Computed values

Task: estimate the DFT-LDA result for the platinum sulfide PtS₂ [R-3m].
Answer: unit-cell volume (hexagonal axes, 9 atoms) 191.4 Å³ and volume per atom 21.27 Å³

Task: estimate the DFT (r2SCAN) result for PdNi₆Au₃Sn₂ intermetallic [P-3m1].
Answer: unit cell volume 168.8 Å³, number of atoms in the cell 12 and volume per atom 14.07 Å³

Q: What does DFT (PBE) give for CoAs2 [P21/c]?
A: The unit-cell volume is 187.9 Å³, the number of atoms in the cell is 12 and the volume per atom is 15.66 Å³.

Q: What does rev-vdW-DF2 give for alpha-AgF2 [Pbca]?
A: The unit cell volume is 168.3 Å³, the number of formula units Z is 4 and the volume per atom is 14.03 Å³.

Q: What does PET-OMat-S (machine-learned potential) give for LaRuGe [P4/nmm]?
A: The unit cell volume (Z = 2) is 134.5 Å³.

Q: What does DFT (r2SCAN) give for RbV3O8 [P21/m]?
A: The volume of the conventional unit cell (24 atoms) is 332.2 Å³.

Q: What does hybrid DFT (HSE06) give for SSe₂Sn₅Te₂ [I4mm]?
A: The unit cell volume is 586.4 Å³ and the number of formula units Z is 2.

Q: What does DFT (r2SCAN) give for the calcium lanthanum fluoride CaLaF₅ [C2/c]?
A: The volume of the conventional unit cell is 395.6 Å³ and the number of formula units Z is 4.